r²SCAN run on Pd3S in Cmcm, S 2p core level, reference: 2H-TaS2, in space group 194 finished: binding energy relative to the Fermi level = 162.84 eV, ΔBE = 2.03 eV, core-level shift in the initial-state approximation = 2.32 eV, screening contribution to the core-level shift = -0.29 eV
r²SCAN run on Ti3Cu4 in I4/mmm, Cu 2p core level, reference: copper, in space group 225 finished: binding energy relative to the Fermi level = 933.32 eV, ΔBE = 0.62 eV, core-level shift in the initial-state approximation = 0.79 eV, screening contribution to the core-level shift = -0.17 eV